We ran r²SCAN+U shifted to the HSE06 gap on ZnNiGe2O6 (No. 15) and found that its refractive index at long wavelengths is 1.89, its electronic permittivity is 3.55, its refractive index at 589 nm is 1.92, its birefringence at long wavelengths is 0.032, its birefringence at 589 nm is 0.033 and its Abbe number is 37.
When Ra2Ca2Bi2S (I4/mmm) is calculated with HSE06, the calculated band gap is 1.0 eV.
We ran r2SCAN on Sr4PtCu3 (Pmm2) and found that its electrons per atom (filled shells, Pt 5d) is 9.5, its band centre from the Fermi level (filled shells, Pt 5d) is -2.89 eV, its electrons per atom (filled shells, Cu 3d) is 9.9 and its band centre from the Fermi level (filled shells, Cu 3d) is -2.88 eV.
When p-type carriers in calcium indium sulfide (No. 66) is calculated with r²SCAN + SOC, the Seebeck coefficient at 300 K (doping 1e+18 per cm³) is 582 μV/K, the Seebeck coefficient at 300 K (doping 1e+19 per cm³) is 386 μV/K, the Seebeck coefficient at 300 K (doping 1e+20 per cm³) is 204 μV/K and the Seebeck coefficient at 300 K (doping 1e+21 per cm³) is 60 μV/K.
We ran r²SCAN+rVV10 shifted to the HSE06 gap on Ba3P2Se8 (P-3m1) and found that its calculated onset above band gap is 0.74 eV, its onset of direct absorption at 10 per μm is 3.35 eV, its direct absorption at 589 nm is 0.21 per μm and its efficiency of an ideal solar cell 0.5 μm thick by direct absorption is 10.9 %.
We ran r2SCAN on Zn2TaN3 (No. 36) and found that its electron density of states mass is 0.87 m_e, its effective density of conduction states at 300 K is 2e+19 per cm³, its distance to the next conduction band is 0.84 eV, its hole mass is 1.8 m_e, its hole density of states mass is 2.9 m_e and its effective density of valence states at 300 K is 1.3e+20 per cm³.
When Cs2AgPu3O12 (No. 166) is calculated with r2SCAN, the volume is 18 Å³/atom.
When ZrVO4 (C2/m) is calculated with r²SCAN+U, the elastic constant (C46) is -9.1 GPa.
We ran r2SCAN on PdCrGeO6 (No. 102) and found that its energy above hull is 33 meV/atom, its cohesive energy is 4.63 eV/atom and its density is 6.18 g/cm³.
When Cs2HgPdF6 (No. 139) is calculated with r2SCAN, the electrons per atom (filled shells, F 2p) is 5.7 and the band centre from the valence band top (filled shells, F 2p) is -4.12 eV.
We ran r²SCAN+rVV10 on tetragonal Y2BiO2(001) with a hexagonal Zr(0001) overlayer and found that its work of separation is 2.95 J/m², its shortest distance across is 2.88 Å and its contact potential is -0.510 eV.
When K2GeSe2S (No. 12) is calculated with r²SCAN + SOC, the valence spin splitting is 0.00 meV, the valence spin splitting coefficient α is 0.00 eV Å, the conduction spin splitting is 0.00 meV and the conduction spin splitting coefficient α is 0.00 eV Å.
When Cl substituting for Si in diamond cubic Si (Fd-3m) (1 in 32) is calculated with r2SCAN (remark: doubtful: the moment doesn't fit the electron count, so bands are partly filled on this k-mesh), the net spin moment of the cell is 0.555 μB and the largest spin moment on one atom is 0.055 μB.
We ran r²SCAN+rVV10 on C11H10ClCuN3O2 (No. 2) and found that its hole mass (at 19° from b) is 7.7 m_e, its hole mass (at 20° from the normal to the bc plane) is 9.8 m_e and its hole mass (at 4° from the normal to the ab plane) is 13 m_e.
When MgNi2O4 (I41/a) is calculated with r2SCAN, the magnetisation is 0.34 T.
We ran r²SCAN+rVV10 on I4/mmm SrGa4(112) on Pnnm PtGe2(101) and found that its work of separation is 1.99 J/m² and its shortest distance across is 2.49 Å.
When Cr on Al's site in chalcopyrite AgAlS2 (I-42d) is calculated with r²SCAN with HSE06 band edges, the transition level above valence band (+1/0) is 1.05 eV, the transition level below conduction band (+1/0) is 2.11 eV, the transition level above valence band (0/-1) is 2.08 eV and the transition level below conduction band (0/-1) is 1.07 eV.
When the (010) surface of Y3SbTe2 (Immm) is calculated with r²SCAN+rVV10, the surface energy is 0.6 J/m2.
When K2CdSiSe4 (No. 82) is calculated with r2SCAN, the calculated smallest direct gap is 2.582 eV.
When a Se vacancy defect (Vac_Se) in zinc-blende magnesium selenide (No. 216) is calculated with HSE06 (remark: further charges may be stable), the transition level above valence band (+2/0) is 2.04 eV and the transition level below conduction band (+2/0) is 1.63 eV.
We ran r2SCAN on Li2RuF6 (No. 136) and found that its isochoric specific heat at 298 K is 0.791 J/(g K).
We ran r2SCAN on Y2SeS (No. 160) and found that its resistivity times mean free path along worst axis is 176 ×10⁻¹⁶ Ω m².
We ran r2SCAN on the NbW3 (01-18) surface (No. 166) and found that its surface energy is 3.2 J/m2.
We ran r²SCAN+rVV10 on Mg3HgTe4 (No. 121) (temperature: 300) and found that its lattice thermal conductivity in its best direction at 300 K by the Boltzmann equation in r2SCAN is 1.96 W/(m K), its mean lattice thermal conductivity with one isotope of each element at 300 K by the Boltzmann equation in r2SCAN is 1.93 W/(m K), its share of the heat-carrying phonons' scattering that is by four-phonon collisions in r2SCAN with dispersion forces at 300 K is 25 %, its free path beyond which half of the heat is carried at 300 K by the Boltzmann equation in r2SCAN is 59.5 nm, its lattice thermal conductivity along a at 300 K by the Boltzmann equation in r2SCAN is 1.96 W/(m K) and its lattice thermal conductivity along b at 300 K by the Boltzmann equation in r2SCAN is 1.96 W/(m K).